Simulation summary

[SevenNet-l3i5 (machine-learned potential)] TaNbNi [P4/nmm]: conventional cell volume = 95.21 Å³, number of formula units Z = 2